Simulation summary

antifluorite lithia was studied in PBEsol, where its volume of the conventional unit cell equals 96.43 Å³ and its number of atoms in the cell equals 12.

Within PBEsol, MnFe2S4 (C2/m) (remark: doubtful) is found to have a volume of the conventional unit cell of 178.9 Å³ and a number of atoms in the cell of 14.